Simulation summary

monoclinic Ga₂Al₂N₃Sb [C2, No. 5] / HSE06 / volume of the unit cell 227.3 Å³ / number of atoms in the cell 16 / volume per atom 14.20 Å³
AgCu5 [R32] / OFR2 / volume of the unit cell (hexagonal axes, Z = 3) 221.8 Å³ / volume per atom 12.32 Å³
trigonal KFe₁₂Sn₆ [P-31m, No. 162] / r2SCAN / volume of the unit cell (19 atoms) 344.8 Å³
rhombohedral Sn₆CuAg₅ [R-3, No. 148] / HSEsol / volume of the unit cell (hexagonal axes) 782.7 Å³ / number of formula units Z 3 / volume per atom 21.74 Å³
orthorhombic NbCoNi [Cmcm, No. 63] / PBEsol / volume of the unit cell 151.6 Å³ / number of formula units Z 4
hexagonal TiZn₃ [P6₃/mmc, No. 194] / r2SCAN / volume of the unit cell (8 atoms) 115.3 Å³
rhombohedral Ba₆RhP [R-3, No. 148] / r2SCAN / volume of the unit cell (hexagonal axes, Z = 3) 1208 Å³
tetragonal TiTa₂Si₂ [P4/mbm, No. 127] / PBEsol / volume of the unit cell (Z = 2) 151.6 Å³
Cs2TlTaSe4 [I-42m] / r2SCAN / volume of the unit cell (16 atoms) 604.9 Å³
tetragonal Ba₂Pd₄AuSb₃ [P-4m2, No. 115] / AM05 / volume of the unit cell (10 atoms) 231.4 Å³
triclinic Cd₂As₂O₇ [P-1, No. 2] / PBEsol / volume of the unit cell 304.2 Å³ / number of formula units Z 2
orthorhombic NdCoB₄ [Pbam, No. 55] / PBE / volume of the unit cell 243.6 Å³ / number of atoms in the cell 24
cubic Ba₂SrSbO₆ [Fm-3m, No. 225] / r2SCAN / volume of the unit cell 658.0 Å³ / number of formula units Z 4 / volume per atom 16.45 Å³
monoclinic CsRbBeF₄ [P2₁/m, No. 11] / r2SCAN / volume of the unit cell 263.6 Å³ / number of atoms in the cell 14
monoclinic AgZn₂GaS₄ [C2, No. 5] / PBEsol / volume of the unit cell (16 atoms) 320.9 Å³
monoclinic Pb₂HgO₂Cl₂ [C2/m, No. 12] / r2SCAN / volume of the unit cell 311.9 Å³ / number of formula units Z 2
cubic Sn₃SiGe₄ [P-43m, No. 215] / rev-vdW-DF2 / volume of the unit cell 223.9 Å³ / number of formula units Z 1
rhombohedral Ac₃CdP₃Te [R3m, No. 160] / r²SCANh / volume of the unit cell (hexagonal axes) 766.1 Å³ / number of formula units Z 3
rhombohedral Hg₂Zn₃Se₂Te₃ [R3m, No. 160] / HSE06 / volume of the unit cell (hexagonal axes) 873.1 Å³ / number of formula units Z 3 / volume per atom 29.10 Å³
Li2MgS2 [P3m1] / r2SCAN / volume of the unit cell (Z = 1) 88.60 Å³
rock-salt MgSe [Fm-3m, No. 225] / MACE-MPA-0 (machine-learned potential) / volume of the unit cell (8 atoms) 166.4 Å³
monoclinic Li₃Mn₂Ni₅O₁₂ [C2, No. 5] / PBE+U / volume of the unit cell 419.3 Å³ / number of atoms in the cell 44
rhombohedral TaCo₃ [R-3m, No. 166] / EAM (force field) / volume of the unit cell (hexagonal axes) 441.3 Å³ / number of atoms in the cell 36
orthorhombic ScMg₃Pt₄ [Pmma, No. 51] / r2SCAN / volume of the unit cell (Z = 2) 257.3 Å³ / volume per atom 16.08 Å³
Ba2PoF8 [Imm2] / r2SCAN / volume of the unit cell (22 atoms) 334.0 Å³ / volume per atom 15.18 Å³
orthorhombic LaTe₃ [Cmcm, No. 63] / MS2 / volume of the unit cell (Z = 4) 513.6 Å³
K3AlP2 [Ibam] / r2SCAN / volume of the unit cell 693.4 Å³ / number of atoms in the cell 24
Sn3S2Se [Cmcm] / PET-OMAD-S (machine-learned potential) / volume of the unit cell (Z = 4) 588.5 Å³
Cd3MgSSe3 [Pm] / PET-OMat-S (machine-learned potential) / volume of the unit cell (8 atoms) 225.0 Å³ / volume per atom 28.12 Å³
orthorhombic CaUF₆ [Amm2, No. 38] / r²SCAN+U / volume of the unit cell (Z = 2) 200.6 Å³ / volume per atom 12.54 Å³
orthorhombic Cu₉O₈ [Cmmm, No. 65] / r2SCAN / volume of the unit cell 370.6 Å³ / number of formula units Z 2
orthorhombic CsRbLi₄F₆ [Cmmm, No. 65] / r2SCAN / volume of the unit cell (Z = 2) 307.5 Å³